DFT results

Task: estimate the r²SCAN with HSE06 band edges result for a Ga-on-Zn antisite defect (Ga_Zn) in defect chalcopyrite zinc selenogallate.
Answer: trap level E_t − E_v (+1/0) 2.40 eV, trap depth E_c − E_t (+1/0) 0.12 eV, trap level E_t − E_v (0/-1) 2.43 eV and trap depth E_c − E_t (0/-1) 0.09 eV

Task: estimate the r²SCAN+U result for CaTaWO6 (space group P42nm).
Answer: E_hull 93 meV atom⁻¹ and crystal density 7.40 g cm⁻³